| compound | theory | conduction band discontinuity ΔEc (positive if higher in InP0.75As0.25) [eV] | valence band discontinuity ΔEv (positive if higher in Ga0.5625In0.4375As) [eV] | computed bandgap of Ga0.5625In0.4375As [eV] | computed bandgap of InP0.75As0.25 [eV] |
|---|---|---|---|---|---|
| Ga0.5625In0.4375As/InP0.75As0.25 (substrate: In0.375Al0.625As(001)) | HSE06 + spin-orbit coupling | 0.153 | 0.235 | 0.719 | 1.11 |